Calculated properties

| formula | symmetry | system | method | remark | result |
|---|---|---|---|---|---|
| Cu2ZnSiSe4 | Pmn21 | P on Si's site | HSE06 hybrid DFT | - | PL FWHM (300 K, hole capture, initial charge 0) 0.34 eV |
| strontium titanium trioxide | R3̄c | titanium self-interstitial | r²SCAN with HSE06 band edges | further charges may be stable; By its imaginary polar vibration the perfect crystal would distort at 0 K, and these numbers are for the undistorted form | PL FWHM (300 K, hole capture, initial charge +3) 0.57 eV |
| cadmium beryllium sulfide CdBeS₂ | Pna2₁ | beryllium self-interstitial | r²SCAN with HSE06 band edges | - | PL FWHM (300 K, hole capture, initial charge +1) 0.54 eV |
| Be1 P4 Si2 Zn1 | I4̄ | silicon on the beryllium site | r²SCAN with HSE06 band edges | further charges may be stable | PL FWHM (300 K, hole capture, initial charge +1) 0.29 eV |
| ordered ZnSnAs₁.₅P₀.₅ | C2 | missing phosphorus atom | r²SCAN+rVV10 with HSE06 band edges | further charges may be stable | PL FWHM (300 K, hole capture, initial charge -1) 0.20 eV |
| strontium scandium gallium oxide Sr₂ScGaO₅ | Ima2 | missing scandium atom | r²SCAN with HSE06 band edges | - | luminescence band width at room temperature for capture of an electron by the defect with charge -2 0.70 eV |
| double perovskite Sr₂NdTaO₆ | - | nitrogen atom occupying an oxygen lattice site, 4e site (0.37, 0.27, 0.56) | r²SCAN with HSE06 band edges | - | luminescence band width at room temperature for capture of an electron by the defect with charge 0 0.70 eV |
| B1 Ga7 N8 | Cm | nitrogen self-interstitial | r²SCAN with HSE06 band edges | further charges may be stable | luminescence band width at room temperature for capture of an electron by the defect with charge +1 0.64 eV |
| As1 Be1 P1 Si1 | I2₁2₁2₁ | missing phosphorus atom | r²SCAN with HSE06 band edges | - | PL FWHM (300 K, hole capture, initial charge 0) 0.26 eV |
| wurtzite ZnO | P63mc | Ir on Zn's site | r²SCAN with HSE06 band edges | further charges may be stable | luminescence band width at room temperature for capture of an electron by the defect with charge +3 0.62 eV |
| rutile TiO2 | P42/mnm | C on O's site | r²SCAN with HSE06 band edges | further charges may be stable | PL FWHM (300 K, hole capture, initial charge -2) 0.55 eV |
| barium titanium sulfide Ba₂TiS₄ | P2₁/m | tantalum atom occupying a titanium lattice site | r²SCAN+rVV10 with HSE06 band edges | further charges may be stable | PL FWHM (300 K, hole capture, initial charge 0) 0.38 eV |
| 4H-zinc monosulfide | - | sulfur on the zinc site, Wyck. 2b, frac. coords. 1/3 2/3 0.25 | HSE06 hybrid DFT | - | PL FWHM (300 K, hole capture, initial charge -1) 0.56 eV |
| S5 Se1 Sr6 | C2/m | nitrogen atom occupying a selenium lattice site | r²SCAN+rVV10 with HSE06 band edges | - | PL FWHM (300 K, hole capture, initial charge -1) 0.48 eV |
| barium vanadium nitride Ba₂VN₃ | Cmce | vanadium self-interstitial | r²SCAN with HSE06 band edges | further charges may be stable | PL FWHM (300 K, hole capture, initial charge +2) 0.45 eV |
| Bi1 O6 Sb1 Sn1 | P3̄1c | aluminum atom occupying a tin lattice site | r²SCAN with HSE06 band edges | further charges may be stable | luminescence band width at room temperature for capture of an electron by the defect with charge 0 0.68 eV |